Calculated properties

With PBEsol, we obtain for alpha-ditungsten carbide (P3̄m1) a unit-cell volume (3 atoms) of 37.00 Å³.
Calculations on Hf₂VS₂Se₄ (P3m1) with rVV10 yield a unit-cell volume (9 atoms) of 208.7 Å³ and a volume per atom of 23.19 Å³.